First-principles data

* CaMoF6 (R-3): r2SCAN+U main component Vzz of the EFG tensor at Ca -0.68 ×10²¹ V/m², Ca quadrupolar asymmetry parameter ηQ 0.00, magnitude of e²qQ/h at the Ca site 0.671 MHz, maximum calcium nuclear quadrupole resonance (NQR) frequency 0.144 MHz, main component Vzz of the EFG tensor at Mo 17.5 ×10²¹ V/m², Mo quadrupolar asymmetry parameter ηQ 0.00
* InGaZnO4 (indium gallium zinc oxide) (P2/m), (Si_Ga–V_Zn) defect complex, long-range-ordered alloy: HSE06 Eb (energy released on pairing) for Si_Ga^{+} + V_Zn^{2-} → (Si_Ga–V_Zn)^{-} 0.92 eV
* Ti2NiPdAu2Al2 (P-4m2): r2SCAN plasma frequency 4.30 eV, Fermi-surface rms average of vF 4.33 ×10⁵ m/s, ρλ 12.1 ×10⁻¹⁶ Ω m², minimum unscreened plasma frequency 4.17 eV, max. plasma freq. 4.36 eV, resistivity–mean free path product along the best axis 11.8 ×10⁻¹⁶ Ω m²
* Ga2AsSb (P3m1), uniaxially strained by +2.4% along [11-20]: PBEsol lowest Γ-point phonon frequency excluding acoustic modes (imaginary reported as negative) 36.06 1/cm
* CeSe2S (P2_1/m): r2SCAN+rVV10 energy above hull (E_hull) 12 meV/atom, cohesive energy 4.71 eV per atom, ρ 5.24 g/cm3
* La2Pt3CuZn4 (P-4m2): r2SCAN magnitude of e²qQ/h at the Cu site 15.8 MHz, maximum copper nuclear quadrupole resonance (NQR) frequency 7.92 MHz
* argyrodite Ag7PS6: r2SCAN main component Vzz of the EFG tensor at P 0.60 ×10²¹ V/m², P quadrupolar asymmetry parameter ηQ 0.00
* MnV(PO4)2F2 (P-1): r2SCAN+U manganese 3d occupation number per atom 4.8, normalized first moment of the occupied Mn 3d projected density of states about the VBM -2.97 eV, vanadium 3d occupation number per atom 2.7, normalized first moment of the occupied V 3d projected density of states about the VBM -4.56 eV, phosphorus 3p occupation number per atom 1.0, normalized first moment of the occupied P 3p projected density of states about the VBM -5.22 eV